DFT results

[r2SCAN] tetragonal YbAg2 intermetallic in I4/mmm, (110) surface, outermost layer YbAg2, subsurface YbAg2: half the trace of the surface stress tensor (tensile positive) = 0.7 N/m